Simulation summary

K7N12Cl (space group R-3, #148)
functional: r2SCAN
total magnetization per formula unit: 6.0 μB

lithium aluminum tin selenide LiAlSnSe4 (space group I-4, #82)
functional: r²SCAN+rVV10
net moment: 0.00 μB/formula unit

Ba2ScPuO6 (space group Fm-3m)
functional: r2SCAN
remark: the magnetic order is undecided
net magnetic moment: 3.0 μB per formula unit

sodium gallium germanide NaGaGe (space group P4/nmm, #129)
functional: r2SCAN
net magnetic moment: 0.00 μB per formula unit

lead oxide PbO (space group Pcca, #54)
functional: r²SCAN+rVV10
total magnetization per formula unit: 0.00 μB

lithium cerium arsenide Li2CeAs2 (space group P-3m1, #164)
functional: r2SCAN
net moment: 0.00 μB/formula unit

Cs2DyCuCl6 (space group Fm-3m)
functional: HSE06
remark: another spin order may be lower
magnetic moment: 5.0 μB per formula unit

CoK4O2I (space group Immm, #71)
functional: r2SCAN
total spin moment: 0.00 μB/formula unit

V3Sn5Ge (space group C2)
functional: r2SCAN
remark: another spin order may be lower
total magnetic moment: 3.00 μB/formula unit

TbPtSi (space group P63/mmc)
functional: PBE
remark: 4f moments left out
total spin moment per formula unit: 0.00 μB

IrCo4 intermetallic (space group I4/m, #87)
functional: PBEsol
magnetic moment per formula unit: 5.15 μB

scheelite-type Mo2TbLiO8 (space group I-4, #82)
functional: r2SCAN
remark: 4f moments left out
total spin moment: 0.00 μB/formula unit

trirutile MgBi2O6
functional: r²SCANh
magnetic moment: 0.00 μB/formula unit

potassium cadmium indium phosphide K2Cd2InP3 (space group Amm2, #38)
functional: HSEsol
total spin moment: 0.00 μB/formula unit

scandium chromium oxide Sc2Cr4O9 (space group Pbam, #55)
functional: r2SCAN
net moment: 0.00 μB/formula unit

Li3BN2 (space group P42/mnm, #136)
functional: r2SCAN
total magnetic moment: 0.00 μB/formula unit